Q: What does r²SCAN with HSE06 band edges give for Si on Al's site in Sr2Al2O5 (space group Ima2) (site 4b at 0.25 0.57 0.02, in the growth that favours it most)?
A: The formation energy with Fermi level at valence band top (charge +1) is -2.69 eV.